First-principles data

Calculations on Mn8ScTa3 in Cm, No. 8 with r2SCAN yield a plasma frequency of 1.65 eV, a vF,rms of 1.50 ×10⁵ m/s, a resistivity–mean free path product (ρλ) of 29.8 ×10⁻¹⁶ Ω m², a ħω_p,min of 1.20 eV, a maximum plasma frequency of 2.05 eV and a product of bulk resistivity and mean free path (ρ0λ) along the optimal axis of 20.9 ×10⁻¹⁶ Ω m². With r2SCAN, we obtain for InPd9Sb2 in P4/mmm, No. 123 a plasma frequency of 2.86 eV, a vF,rms of 3.87 ×10⁵ m/s, a resistivity–mean free path product (ρλ) of 25.4 ×10⁻¹⁶ Ω m², a ħω_p,min of 2.18 eV, a maximum plasma frequency of 3.15 eV and a product of bulk resistivity and mean free path (ρ0λ) along the optimal axis of 21.2 ×10⁻¹⁶ Ω m².